Calculated properties

Formula, Space group, Method, Result, experiment
Sr3In8Ge3, Immm, r²SCAN, energy above the ground-state hull 111 meV/atom; cohesive energy per atom 2.91 eV atom⁻¹; DOS at EF 0.39 per eV per atom; band-structure Sommerfeld coefficient γ_band 12.9 mJ/(mol K²); density ρ 6.18 g/cm3, -
Ba3PtAg, "Cmmm, #65", r²SCAN, energy above the ground-state hull 66 meV/atom; cohesive energy per atom 3.41 eV atom⁻¹; DOS at EF 0.54 per eV per atom; band-structure Sommerfeld coefficient γ_band 6.35 mJ/(mol K²); density ρ 5.83 g/cm3; heat of formation with spin-orbit effects included -0.445 eV atom⁻¹, -
niobium ditelluride (NbTe2), "P63/mmc, #194", r2SCAN+rVV10, energy above the ground-state hull 0.0 meV/atom; cohesive energy per atom 4.47 eV atom⁻¹; DOS at EF 0.31 per eV per atom; band-structure Sommerfeld coefficient γ_band 2.22 mJ/(mol K²); density ρ 6.92 g/cm3; heat of formation with spin-orbit effects included -0.539 eV atom⁻¹, "NbTe2 (C2/m): Sommerfeld coefficient 3 mJ/(mol K²), density 7.6 g/cm³"
VNi2, "I4/mmm, #139", PBEsol+DMFT, electronic specific heat coefficient 7.236 mJ/(mol K²), -
ordered Hf0.5Zr0.5Co2, "F-43m, #216", r²SCAN, energy above the ground-state hull 37 meV/atom; cohesive energy per atom 5.40 eV atom⁻¹; DOS at EF 0.51 per eV per atom; band-structure Sommerfeld coefficient γ_band 3.63 mJ/(mol K²); density ρ 10.14 g/cm3; heat of formation with spin-orbit effects included -0.247 eV atom⁻¹, -
K2AcPaTe4, "P2/m, #10", r2SCAN+rVV10, energy above the ground-state hull 37 meV/atom; cohesive energy per atom 4.25 eV atom⁻¹; DOS at EF 0.23 per eV per atom; band-structure Sommerfeld coefficient γ_band 4.40 mJ/(mol K²); density ρ 5.65 g/cm3; heat of formation with spin-orbit effects included -1.411 eV atom⁻¹, -
ZrFeSi, "P4/nmm, #129", r²SCAN, energy above the ground-state hull 5 meV/atom; cohesive energy per atom 5.71 eV atom⁻¹; DOS at EF 0.47 per eV per atom; band-structure Sommerfeld coefficient γ_band 3.30 mJ/(mol K²); density ρ 6.20 g/cm3, -
Mn4NiPt5, "Pmmm, #47", r²SCAN, energy above the ground-state hull 13 meV/atom; cohesive energy per atom 5.23 eV atom⁻¹; DOS at EF 0.47 per eV per atom; band-structure Sommerfeld coefficient γ_band 11.1 mJ/(mol K²); density ρ 14.49 g/cm3; heat of formation with spin-orbit effects included -0.609 eV atom⁻¹, -
Cs2MgV3F12, C2/m, r2SCAN+U, energy above the ground-state hull 3 meV/atom; DOS at EF 0.27 per eV per atom; band-structure Sommerfeld coefficient γ_band 11.3 mJ/(mol K²); density ρ 3.93 g/cm3, -
W2IrNi, "Pmmm, #47", PBEsol+DMFT, electronic specific heat coefficient 7.048 mJ/(mol K²), -
La2Mg16Rh, "R3m, #160", r²SCAN, energy above the ground-state hull 63 meV/atom; cohesive energy per atom 2.24 eV atom⁻¹; DOS at EF 0.55 per eV per atom; band-structure Sommerfeld coefficient γ_band 24.5 mJ/(mol K²); density ρ 2.82 g/cm3, -
ScPd2InGa2, "P-3m1, #164", r²SCAN, energy above the ground-state hull 92 meV/atom; cohesive energy per atom 4.02 eV atom⁻¹; DOS at EF 0.47 per eV per atom; band-structure Sommerfeld coefficient γ_band 6.66 mJ/(mol K²); density ρ 8.21 g/cm3, -